First-principles data

According to r2SCAN meta-GGA, CaIn₅ in Immm has a hyperbolic window width of 0.00 eV and an avg. Im ε_inter for λ from 800 to 2500 nm of 78.

According to HSE06 hybrid DFT, C₇H₇N₃ in Pca2₁ has a calculated VBM–CBM gap of 3.3 eV.

At the r2SCAN meta-GGA level, Al₉Ni₃Sc in R32 shows an avg. Im ε_inter for λ from 800 to 2500 nm of 21.

According to r2SCAN with HSE06 band edges, Sb on Sn's site in Tb3CuSnS7 in P63 (remark: 4f levels left out) has a (+1/0) defect level above the top of the valence band of 1.27 eV, a (+1/0) defect level below the bottom of the conduction band of 1.30 eV, a (0/-1) defect level above the top of the valence band of 1.42 eV and a (0/-1) defect level below the bottom of the conduction band of 1.14 eV.